DFT results

Crystal  Space group  Case  Method  Remark  Result
FeIn(AsO₄)₂  #119  at 600 K  r²SCAN+U  -  lattice thermal conductivity (a) 2.1 W/(m K); lattice thermal conductivity (b) 2.1 W/(m K); lattice thermal conductivity (c) 2.1 W/(m K)
Ba₃Ga₃TaSi₂O₁₄ (BTGS)  #150  conduction-band electrons  HSE06 + spin-orbit coupling  -  Seebeck coefficient at 900 K (doping 1e+18 per cm³) -617 μV/K; Seebeck coefficient at 900 K (doping 1e+19 per cm³) -420 μV/K; Seebeck coefficient at 900 K (doping 1e+20 per cm³) -232 μV/K; Seebeck coefficient at 900 K (doping 1e+21 per cm³) -84 μV/K
La₅ScIn₂N₂  #139  -  PET-OMat-S (machine-learned potential)  doubtful: the cell and its end members may not have kept one structure  energy of mixing from Sc3InN and La3InN in the Pm-3m structure 38.71 meV/atom
CrB-type manganese monoboride  -  +3% biaxial strain in the (001) plane, other dimensions held  DFT-PBEsol  -  density of states within about 0.2 eV of the Fermi level 0.529 states/eV per atom; mean Fermi velocity 2.899 10⁵ m/s; spin polarisation near the Fermi level 10.88 %; largest spin moment on one atom 1.759 μB; energy relative to the unstrained cell 27.52 meV/atom; mean in-plane stress, positive in tension 17.18 GPa
ordered Si₀.₅Ge₀.₁Sn₀.₄  #119  -  DFT-PBEsol  -  formation energy 0.14 eV/atom
CuMgBr4  C2/m  -  DFT-HSE06  -  sizes of the largest moments within atomic spheres (Cu) 0.61 μB
Pb3Zr2TiO9  P3m1  -  DFT-r2SCAN  -  bulk over shear modulus 3.59; longitudinal sound speed 4.73 km/s; transverse sound speed 2.13 km/s; mean sound speed 2.41 km/s; Debye temperature 298 K; minimum lattice thermal conductivity 0.87 W/(m K)
orthorhombic barium germanate  -  oxygen-site vacancy (V(O)), site 4a at 0.24 0.1 0.59  r²SCAN with HSE06 band edges  further charges may be stable  transition level above valence band (+2/0) 2.37 eV; transition level below conduction band (+2/0) 3.12 eV
C₁₂H₁₇NO₅S  #2  -  r²SCAN+rVV10 shifted to the HSE06 gap  -  refractive index at long wavelengths 1.69; electronic permittivity 2.85; refractive index at 589 nm 1.72; birefringence at long wavelengths 0.209; birefringence at 589 nm 0.235; Abbe number 34
C₃₄H₃₀N₄S₂  #2  -  r²SCAN+rVV10  -  electron mass (at 12° from the normal to the bc plane) 1.1 m_e; electron mass (at 12° from b) 4.9 m_e
LaY₄Cd  #123  -  DFT-r2SCAN  -  density of states within about 0.2 eV of the Fermi level 1.362 states/eV per atom; Drude plasma energy (mean over directions) 2.672 eV; Drude plasma energy (in the basal plane) 2.929 eV; Drude plasma energy (along c) 2.062 eV; resistivity times mean free path, ρλ (mean over directions) 19.22 10⁻¹⁶ Ω m²; resistivity times mean free path, ρλ (in the basal plane) 16.62 10⁻¹⁶ Ω m²
spinel Er₂CdS₄  -  -  DFT-r2SCAN  -  rms displacement along one axis at 298 K (Er) 0.096 Å; rms displacement along one axis at 298 K (Cd) 0.108 Å; rms displacement along one axis at 298 K (S) 0.097 Å